Computed values

When MnV$_{2}$Zr$_{3}$B$_{6}$ (Immm) is calculated with DFT-PBE, the net magnetic moment is 0.00 μB/formula unit.

When CuPO$_{3}$F·2H$_{2}$O (P2$_{1}$/c) is calculated with r2SCAN+U+rVV10, the net magnetic moment is 0.00 μB/formula unit.

We ran DFT-r2SCAN on ZnHf$_{4}$N$_{2}$ (Cmcm) and found that its net magnetic moment is 0.00 μB/formula unit.

We ran DFT-r2SCAN on TmIr (Pm-3m) (remark: 4f moments left out; the magnetic order is undecided) and found that its net magnetic moment is 0.00 μB/formula unit.

When Hf$_{8}$SiC$_{3}$N$_{16}$ (P$\bar{3}$m1) is calculated with r2SCANh, the net magnetic moment is 0.00 μB/formula unit.

When SrSeO3 (P213) is calculated with DFT-PBE, the net magnetic moment is 0.00 μB/formula unit.

We ran rMS-RPBEl on Cr$_{3}$Ti$_{4}$C$_{2}$N$_{5}$ (R3m) (remark: another spin order may be lower) and found that its net magnetic moment is 7.19 μB/formula unit.

When Sb$_{2}$S$_{3}$ (R$\bar{3}$m) is calculated with HSE06+D3, the net magnetic moment is 0.00 μB/formula unit.

We ran r2SCAN+rVV10 on SnGeTe$_{2}$ (P6$_{3}$mc) and found that its net magnetic moment is 0.00 μB/formula unit.

We ran r2SCAN+U on TiRbCl$_{4}$ (Cmcm) and found that its net magnetic moment is 0.00 μB/formula unit.

When Ti$_{4}$Cu$_{3}$NaO$_{12}$ (P$\bar{1}$) is calculated with DFT-r2SCAN, the net magnetic moment is 0.00 μB/formula unit.

When ZnRh$_{3}$Ca$_{2}$P$_{4}$ (P$\bar{4}$m2) is calculated with DFT-r2SCAN, the net magnetic moment is 0.00 μB/formula unit.

We ran DFT-r2SCAN on Cu$_{2}$BaGe (Pmmn) and found that its net magnetic moment is 0.00 μB/formula unit.

We ran HSE03 on SnRh$_{2}$Cr (I4/mmm) and found that its net magnetic moment is 0.00 μB/formula unit.

We ran DFT-r2SCAN on Ta$_{2}$As$_{3}$ (C2/m) and found that its net magnetic moment is 0.00 μB/formula unit.

We ran r2SCAN+U on Cu$_{16}$La$_{7}$PbO$_{32}$ (P1) (remark: the magnetic order is undecided) and found that its net magnetic moment is 7.00 μB/formula unit.

We ran DFT-PBEsol on FeMgSiO$_{4}$ (Imm2) and found that its net magnetic moment is 0.00 μB/formula unit.

We ran vdW-DF3-opt2 on Mn$_{2}$Ta Laves phase (remark: in its own antiferromagnetic order) and found that its net magnetic moment is 0.00 μB/formula unit.

When PuCaF$_{6}$ (Fm$\bar{3}$m) is calculated with DFT-r2SCAN, the net magnetic moment is 4.0 μB/formula unit.

We ran SCAN on MnSiO$_{3}$ clinopyroxene (remark: in its own antiferromagnetic order) and found that its net magnetic moment is 0.00 μB/formula unit.

We ran DFT-r2SCAN on UBC (Cmcm) and found that its net magnetic moment is 0.00 μB/formula unit.

We ran r2SCAN+U on WCrO$_{4}$ (I4$_{1}$md) and found that its net magnetic moment is 4.00 μB/formula unit.

When Ag$_{7}$Mg (R$\bar{3}$m) is calculated with DFT-r2SCAN, the net magnetic moment is 0.00 μB/formula unit.

When PdFeS$_{2}$ (P$\bar{6}$m2) is calculated with DFT-HSE06 (remark: another spin order may be lower), the net magnetic moment is 2.97 μB/formula unit.

When AlFe$_{2}$Si (Pm$\bar{3}$m) is calculated with DFT-r2SCAN, the net magnetic moment is 0.37 μB/formula unit.

When Mo4PdAuN2 (P-3m1) is calculated with DFT-r2SCAN, the net magnetic moment is 0.00 μB/formula unit.

We ran DFT-HSE06 on NiAgO$_{2}$ (C2/c) (remark: another spin order may be lower) and found that its net magnetic moment is 1.0 μB/formula unit.

When NdKS$_{2}$ (R$\bar{3}$m) is calculated with r2SCAN+rVV10 (remark: 4f moments left out), the net magnetic moment is 0.00 μB/formula unit.

When SnCuCa (P6$_{3}$/mmc) is calculated with DFT-r2SCAN, the net magnetic moment is 0.00 μB/formula unit.

When Yb3AsN (Pm-3m) is calculated with DFT-r2SCAN, the net magnetic moment is 0.00 μB/formula unit.

When VSn2TaTe8 (P2/m) is calculated with HSE06+D3(BJ) (remark: another spin order may be lower), the net magnetic moment is 1.45 μB/formula unit.

When In$_{9}$Ni$_{2}$K (P6/mmm) is calculated with DFT-PBE, the net magnetic moment is 0.00 μB/formula unit.